Computed values

formula	space group	method	result
CePa2O7	#166	HSE	cell volume V (hexagonal axes, Z = 3) 399.0 Å³
Ba6NiAu	P-31c	PET-OMat-S (machine-learned potential)	cell volume V (16 atoms) 814.0 Å³
CuPt-ordered InAlP2	-	GFN1-xTB (tight binding)	cell volume V (hexagonal axes) 285.5 Å³; number of formula units Z 3
MoTcBr7	#12	r2SCAN+rVV10	cell volume V (Z = 4) 983.9 Å³; volume per atom 27.33 Å³